Simulation summary

| crystal | space group | case | functional | cubic anharmonicity of the forces at classical thermal amplitudes as a percentage of the harmonic term | four-phonon percentage of the total scattering rate of heat-carrying phonons | tunnelling contribution as a percentage of thermal conductivity |
|---|---|---|---|---|---|---|
| MgZrO3 | R3c | at 300 K | r2SCAN | 15 | 3 | 4 |
| PbCl2-type BaBrCl | - | at 300 K | r2SCAN+rVV10 | 24 | 14 | 23 |
| Ga2TeSe2 | I41md | at 600 K | r2SCAN+rVV10 | 26 | 20 | 7 |
| beta-WB | Cmcm | at 300 K | r2SCAN | 12 | 5 | 0.00 |
| CaPtF6 | R-3 | at 300 K | r2SCAN | 17 | 41 | 23 |
| CoCr(BO3)2 | R-3 | at 300 K | r2SCAN+U | 12 | 2 | 1 |
| Li4SrBi2 | R-3m | at 300 K | r2SCAN | 22 | 10 | 4 |
| NaNdS2 | R-3m | at 300 K | r2SCAN | 21 | 11 | 3 |